orthorhombic Y2TiO5 (Pnma) by r²SCAN+rVV10 => volume 13.3 Å³ per atom